Computed values

[r2SCAN] LuB₄ in P4/mbm: conventional cell volume = 195.0 Å³, number of formula units Z = 4
[PET-MAD-S 1.6 (machine-learned potential)] AuSn₄ in Ccce: unit cell volume = 511.6 Å³, number of formula units Z = 4, volume per atom = 25.58 Å³